First-principles data

compound, space group, method, avg. Bader vol. (Sr) [Å3], avg. Bader vol. (Cu) [Å3], avg. Bader vol. (Sn) [Å3]
Sr4CuSn8, Pmm2, r2SCAN, 21.0, 18.9, 37.1